Simulation summary

r2SCAN gives HgBeTe2(102) (space group I-42d, no. 122) a surface ionisation energy of 5.4 eV.
r2SCAN predicts that ThV2Al20 (space group Fd-3m, no. 227) has a mean Bader basin volume V_Bader of Th of 23.1 Å^3, a mean Bader basin volume V_Bader of V of 14.8 Å^3 and a mean Bader basin volume V_Bader of Al of 16.3 Å^3.
r2SCAN+U predicts that alluaudite-like NaCo3(HAsO4)2(AsO4) has an elastic stiffness C46 of 7.4 GPa.
r2SCAN gives GaNb3(PO4)6 (space group R3) a modulus of hydrostatic compression of 68.3 GPa.
r2SCAN+U predicts that FeNpO4 (space group P21/c, no. 14) has a mean Bader basin volume V_Bader of Fe of 9.7 Å^3, a mean Bader basin volume V_Bader of Np of 14.1 Å^3 and a mean Bader basin volume V_Bader of O of 13.5 Å^3.
r2SCAN gives CaZr2Pt2 (space group I4/mmm, no. 139) a rigidity modulus of 37.5 GPa, a tensile modulus of 101 GPa, a Poisson's ratio of 0.35, a calculated density of 8.82 g cm⁻³, a modulus of hydrostatic compression of 114 GPa and a universal elastic anisotropy (AU) of 0.38.
r2SCAN gives Yb2Cu2Al (space group Immm, no. 71) an Yb 5d partial density of states at the Fermi level per eV per Yb atom of 0.47, an Yb 4f partial density of states at the Fermi level per eV per Yb atom of 1.04, a Cu 3d partial density of states at the Fermi level per eV per Cu atom of 0.090 and an Al 3p partial density of states at the Fermi level per eV per Al atom of 0.71.
PET-OMat-S (machine-learned potential) predicts that MgHgSe2 (space group I-42d) (+1% uniaxial strain along [001]) has an average volume per atom of 29 Å³/atom.